formula  symmetry  theory  remark  result
monoclinic NiPS₃  C2/m  r²SCAN  -  cell volume V 389.2 Å³; number of atoms in the cell 20; volume per atom 19.46 Å³
monoclinic SnSb₂STe₃  Cm  rVV10  -  volume of the conventional unit cell 449.2 Å³; number of formula units Z 2; volume per atom 32.09 Å³
rhombohedral Sr₃Mn₂O₈  R3̄m  PET-OMat-S (machine-learned potential)  -  unit cell volume (hexagonal axes, Z = 3) 555.1 Å³
tetragonal LiCa₂PO  P4/mmm  GGA-PBEsol  -  conventional cell volume (5 atoms) 84.29 Å³; volume per atom 16.86 Å³
CuTa2O6  P-1  MACE-MPA-0 (machine-learned potential)  not the ground state  conventional cell volume (Z = 1) 116.0 Å³
Ga2Al3P5  I-4m2  PET-MAD-S 1.6 (machine-learned potential)  -  volume of the conventional unit cell 408.3 Å³; number of atoms in the cell 20
Er3Mo2B10  P6/mmm  GGA-PBE  -  volume of the conventional unit cell (15 atoms) 153.9 Å³; volume per atom 10.26 Å³
trigonal Cr₂SiMoC₄  P3m1  GGA-PBEsol  -  volume of the conventional unit cell (8 atoms) 87.70 Å³; volume per atom 10.96 Å³
orthorhombic BaTl₂Se₄  Cccm  HSE  -  cell volume V 922.8 Å³; number of atoms in the cell 28; volume per atom 32.96 Å³
orthorhombic LiTiO(PO₄)  -  r2SCAN+U  -  volume of the conventional unit cell 341.4 Å³; number of atoms in the cell 32
In5GaSb6  C2/m  r²SCAN  -  conventional cell volume 660.1 Å³; number of atoms in the cell 24; volume per atom 27.50 Å³
tetragonal ordered LuOI₀.₅Cl₀.₅  P4mm  rev-vdW-DF2  -  unit cell volume 120.5 Å³; number of atoms in the cell 6
Bi3InO6  R-3  r2SCANh  -  unit-cell volume (hexagonal axes, 60 atoms) 991.2 Å³
monoclinic Co₂Ni₃Al₄  C2/m  r²SCAN  -  unit cell volume 419.8 Å³; number of atoms in the cell 36; volume per atom 11.66 Å³
tetragonal SrCaO₂  P4/mmm  MACE-MPA-0 (machine-learned potential)  -  conventional cell volume 63.73 Å³; number of formula units Z 1; volume per atom 15.93 Å³
orthorhombic ZnCd₂S₃  Cmc2₁  Stillinger-Weber (force field)  -  unit cell volume (24 atoms) 553.1 Å³
trigonal Mo₂CrRuN₄  P3̄m1  GGA-PBEsol  -  unit cell volume 74.57 Å³; number of atoms in the cell 8; volume per atom 9.321 Å³
SnSi3  Imm2  GGA-PBEsol  -  unit cell volume 370.4 Å³; number of formula units Z 4
In2AlSb3  P3m1  r²SCAN  -  unit-cell volume (Z = 2) 398.5 Å³
monoclinic SnGe₂As₃  C2/m  r2SCAN+rVV10  -  volume of the unit cell (24 atoms) 603.1 Å³
tetragonal Au₂InSn₂Sb  P4̄m2  PET-MAD-S 1.6 (machine-learned potential)  -  cell volume 152.3 Å³; number of formula units Z 1; volume per atom 25.39 Å³
SrAg2S2  I4/mmm  BEEF-vdW  -  cell volume 223.8 Å³; number of atoms in the cell 10
tetragonal CoNiZnSn  P4mm  PET-OMat-S (machine-learned potential)  -  conventional cell volume (Z = 1) 55.44 Å³; volume per atom 13.86 Å³
ZrVSbO7  P2/c  r2SCAN+rVV10  -  conventional cell volume (20 atoms) 272.8 Å³